Simulation summary

With TPSS, we obtain for Cs₃ClBr₂ (P3̄m1, #164) a calculated minimum direct band gap of 4.912 eV.
Calculations on the scandium indium nitride Sc₃InN₄ (Pmmm, #47) (+1.2% biaxial strain in the (010) plane) with optB88-vdW yield a calculated minimum direct band gap of 0.722 eV.
With DFT (LDA), we obtain for (pentafluorophenyl)silver(I) (Cmcm, #63) (+2.25% shear strain between [001] and [100]) a calculated minimum direct band gap of 3.332 eV.
Calculations on FeSeS (P2₁3, #198) with DFT-HSE06 yield a calculated minimum direct band gap of 2.352 eV.
With DFT-PBEsol, we obtain for half-Heusler YNiBi (F-43m) a calculated minimum direct band gap of 0.754 eV.
With DFT-HSE06, we obtain for SrGaSiH (P3m1, #156) a calculated minimum direct band gap of 1.756 eV.
Calculations on K₃RbGe₂As₄ (Cm, #8) (+1% uniaxial strain along [100]) with DD-r²SCANH yield a calculated minimum direct band gap of 2.167 eV.
With B3PW91, we obtain for Ga₄SbP₃ (P6₃mc, #186) a calculated minimum direct band gap of 1.668 eV.
Calculations on Mg₄BiSbN₆ (Cm, #8) with B3LYP yield a calculated minimum direct band gap of 2.441 eV.
With DD-r²SCANH, we obtain for K₂LiScI₂Br₄ (I4/m, #87) (+1.5% biaxial strain in the (110) plane, other dimensions held) a calculated minimum direct band gap of 5.523 eV.
Calculations on Zn5Hg2S6Se (Imm2) with DFT-HSE06 yield a calculated minimum direct band gap of 1.424 eV.
Calculations on AgCd2AlSe4 (Cm) with DFT-HSE06 yield a calculated minimum direct band gap of 1.227 eV.